DFT results

formula; space group; functional; result
tetragonal ScHfIn; P4/nmm, No. 129; MACE-MPA-0 (machine-learned potential); cell volume V (6 atoms) 142.6 Å³
trigonal Ti4MoAl; P3m1, No. 156; r²SCAN; cell volume (6 atoms) 99.18 Å³
rhombohedral TlBiS2; R-3m, No. 166; r²SCAN; "volume of the conventional unit cell (hexagonal axes) 327.2 Å³; number of atoms in the cell 12"
BaPt2Al; Pmmn; r²SCAN; unit-cell volume (8 atoms) 190.2 Å³
trigonal Na2MoF6; P-31m, No. 162; r2SCAN+U; "volume of the conventional unit cell 120.9 Å³; number of atoms in the cell 9; volume per atom 13.43 Å³"
tetragonal FeZnGe; P4/nmm, No. 129; r2SCAN+rVV10; "conventional cell volume 85.68 Å³; number of atoms in the cell 6"
rhombohedral Sc2GeBr2; R-3m, No. 166; rev-vdW-DF2; "cell volume V (hexagonal axes) 366.0 Å³; number of atoms in the cell 15; volume per atom 24.40 Å³"
monoclinic In3Al3Se2Te4; Cm, No. 8; rev-vdW-DF2; "conventional cell volume (Z = 2) 767.6 Å³; volume per atom 31.98 Å³"
tetragonal Pb2HgH6; I4/mmm, No. 139; LDA; unit cell volume (18 atoms) 212.6 Å³
hexagonal SrMg5; P6/mmm, No. 191; HSE; "conventional cell volume (6 atoms) 168.6 Å³; volume per atom 28.11 Å³"
monoclinic ordered Pt2Ge0.25Si0.75; P2/m, No. 10; PET-OMAD-S (machine-learned potential); "volume of the unit cell 186.7 Å³; number of atoms in the cell 12"
orthorhombic As; Pmmn, No. 59; r²SCAN; cell volume (4 atoms) 95.48 Å³